DFT results

Within DFT (r2SCAN), SrLa2PbO6 [R-3] is found to have a hole mass (harmonic mean over directions) of 1.140 m_e.

Within DFT (r2SCAN), cubic Th3P4-type N<sub>4</sub>Ti<sub>3</sub> is found to have a net moment of 0.0 μB/atom.

LaNbGa [P4/nmm] was studied in DFT (r2SCAN), where its quadrupole coupling size (Nb) equals 15.4 MHz, its highest NQR line (Nb) equals 2.57 MHz, its field gradient Vzz (Ga) equals -1.59 ×10²¹ V/m², its field gradient's asymmetry (Ga) equals 0.00, its quadrupole coupling size (Ga) equals 6.59 MHz and its highest NQR line (Ga) equals 3.30 MHz.

Al<sub>3</sub>Bi<sub>2</sub>GaSb<sub>2</sub> [Fmm2] was studied in DFT (r2SCAN) (remark: doubtful), where its mean electron mass equals 0.11 m_e.

Within r2SCAN + SOC, AgBiSSe [P6<sub>3</sub>mc] (remark: The undoped crystal's own electrons and holes change the coefficient by 10 μV/K or more up to 10¹⁹ per cm³ at 600 K and up to 10²⁰ at 900 K, and the second set's often at heavier doping and lower temperature too. Those values, of which some even have their sign reversed, hang on the gap, and on giving electrons and holes the same relaxation time. r2SCAN usually makes a gap too narrow. HSE06 gives these bands a gap of 0.85 eV) is found to have a undoped Seebeck coefficient with scattering by density of states (600 K) of -458 μV/K and a undoped Seebeck coefficient with scattering by density of states (900 K) of -298 μV/K.

N<sub>6</sub>Nb<sub>5</sub> [P6<sub>3</sub>/mcm] was studied in DFT (r2SCAN), where its permittivity at 633 nm (ε1) equals 6.2 and its permittivity at 633 nm (ε2) equals 18.

Within r2SCAN+rVV10, Pb<sub>2</sub>Rb<sub>2</sub>Te<sub>3</sub> [C2/c] is found to have a field gradient Vzz (Rb) of 2.09 ×10²¹ V/m², a field gradient's asymmetry (Rb) of 0.76, a quadrupole coupling size (Rb) of 6.75 MHz, a highest NQR line (Rb) of 3.69 MHz, a field gradient Vzz (Pb) of -8.66 ×10²¹ V/m² and a field gradient's asymmetry (Pb) of 0.09.

TlZnAsO4 [P21] was studied in DFT (r2SCAN), where its electron Frohlich coupling equals 4.19, its electron polaron binding equals 134 meV, its electron polaron mass equals 2.3 m_e and its mean longitudinal polar phonon equals 30 meV.